{"compound": "tetragonal TiNbNi2Si4", "space_group": "P4mm", "method": "DFT (r2SCAN)", "ε′(633 nm)": 8.8, "ε2 at 633 nm": 20}
{"compound": "cubic RhCd2Pb", "space_group": "Fm-3m", "system": "(2 1 0) surface plane", "method": "DFT (r2SCAN)", "remark": "perhaps lowered by a distortion", "surface formation energy [J/m2]": 0.16}
{"compound": "triclinic NiVF6", "space_group": "P-1", "method": "r2SCAN+U", "root-mean-square displacement of nickel atoms along a at 298 K [Å]": 0.084, "u_rms(Ni) along b at 298 K [Å]": 0.086, "298 K rms displacement ⟨u_c²⟩^(1/2) of nickel atoms [Å]": 0.082, "root-mean-square displacement of vanadium atoms along a at 298 K [Å]": 0.078, "u_rms(V) along b at 298 K [Å]": 0.080, "298 K rms displacement ⟨u_c²⟩^(1/2) of vanadium atoms [Å]": 0.076}
{"compound": "hexagonal SrTiSi3O9", "space_group": "P-6c2", "system": "T = 600 K", "method": "DFT (r2SCAN)", "cutoff frequency for 50% of the phonon heat transport in 100 nm grains [cm⁻¹]": 120, "cutoff frequency for 90% of the phonon heat transport in 100 nm grains [cm⁻¹]": 438}
{"compound": "BeSiO3", "space_group": "Aem2", "system": "temperature: 300, grain: 20", "method": "hybrid DFT (HSE06)", "κL along the highest-κL direction (BTE, HSE06, 300 K) [W/m-K]": 43.51, "isotropic average of κl at 300 K in the absence of isotopic disorder (HSE06 Boltzmann transport calculation) [W/m-K]": 35.21, "relative contribution of four-phonon processes to the scattering of heat-carrying modes at 300 K, from the Boltzmann transport equation with HSE06 [%]": 8.4, "thermal-conductivity-weighted median phonon mean free path at 300 K from HSE06 BTE calculations [nm]": 123.2, "κ_lat (a axis, 300 K, HSE06 BTE) [W/m-K]": 26.23, "b-axis lattice thermal conductivity at 300 K (HSE06, phonon BTE) [W/m-K]": 35.46}
{"compound": "orthorhombic TlPaNpO6", "space_group": "Imma", "method": "DFT (r2SCAN)", "unsigned on-site spin magnetic moment (Np, w/ SOC) [μ_B]": 0.95}
{"compound": "triclinic Ba2CuMgSb2F14", "space_group": "P-1", "method": "r2SCAN+U", "unsigned on-site spin magnetic moment (Cu, w/ SOC) [μ_B]": 0.79, "total spin moment (SOC included) [μB per formula unit]": 1.00}
{"compound": "tetragonal KGdTe4", "space_group": "P4/nbm", "method": "r2SCAN+rVV10 and PBEsol", "static relative permittivity": 15.0}